First-principles data

Q: What does r²SCAN+rVV10 and r²SCAN give for Cs$_2$Cu$_2$TiSe$_4$ (cesium copper titanium selenide) [P4$_2$/mcm]?
A: The mean LO phonon frequency ω$_{LO}$ is 15 meV.